Computed values

Crystal  System  Method  Remark  Result
Cu(100)/Y2GeO5(110)  -  r²SCAN+rVV10 with HSE06 band edges  this method failed a lab check: a barrier's change between two metals on one substrate  n-type barrier height 2.38 eV; p-type barrier height 3.48 eV
CoSn2 on 4H-SiC(0001)  -  r²SCAN with HSE06 band edges  this method failed its lab check  n-type barrier height 1.31 eV; p-type barrier height 1.82 eV
Im-3m Ta(110) on R-3m Al4C3(0001)  -  r²SCAN+rVV10 with HSE06 band edges  this method failed a lab check: a barrier's change between two metals on one substrate  n-type barrier height 0.80 eV; p-type barrier height 1.35 eV
Sc2Sb on H-terminated diamond(110)  -  r²SCAN with HSE06 band edges  this method failed its lab check  n-type barrier height 4.95 eV; p-type barrier height 0.34 eV
body-centered cubic W(111)/Ag3AsS4(010)  -  r²SCAN+rVV10 with HSE06 band edges  this method failed a lab check: a barrier's change between two metals on one substrate  n-type barrier height 0.92 eV; p-type barrier height 0.67 eV
PtSn2(110)/PtS(110)  -  r²SCAN+rVV10 with HSE06 band edges  this method failed a lab check: a barrier's change between two metals on one substrate  n-type barrier height 0.83 eV; p-type barrier height 0.73 eV
HfSn contact to AlGaN2(0001)  -  r²SCAN with HSE06 band edges  this method failed its lab check  n-type barrier height 1.56 eV; p-type barrier height 2.63 eV
Hf5Sn3 contact to CdZnTe2(001)  -  r²SCAN with HSE06 band edges  this method failed its lab check  n-type barrier height 0.62 eV; p-type barrier height 0.86 eV
interfacial Pd_Co in CoSi2(001)/Si0.5Ge0.5(001)  impurity sheet density 1.62×10¹⁴ cm⁻²  HSE06  an idealized interface; the same calculation in r2SCAN failed its lab check  Schottky barrier height for electrons 0.43 eV; Schottky barrier height for holes 0.50 eV
NiSi2(110)/MgSiAs2(100), coincidence cell 2  -  r²SCAN+rVV10 with HSE06 band edges  this method failed a lab check: a barrier's change between two metals on one substrate  n-type barrier height 0.868 eV; p-type barrier height 0.889 eV
1L SnSe2/RuAl(110)  -  r²SCAN+rVV10 with HSE06 band edges  the sheet didn't stay whole; this method failed a lab check: a barrier's change between two contacts, against spectra  n-type barrier height 0.358 eV; p-type barrier height 1.077 eV
CoPt(001)/Bi2TeO5(100)  -  r²SCAN+rVV10 with HSE06 band edges  this method failed a lab check: a barrier's change between two metals on one substrate  n-type barrier height 0.62 eV; p-type barrier height 2.46 eV